Crystal; Space group; Functional; Remark; Electrons' part of the Pockels coefficient (r33) [pm/V]; Electrons' part of the Pockels coefficient (r22) [pm/V]; Electrons' part of the Pockels coefficient (r51) [pm/V]; Electrons' part of the Pockels coefficient (r13) [pm/V]
Zn4SeS3; R3m; r²SCAN; signs depend on the cell's orientation; -1.82; -1.25; 0.85; 0.85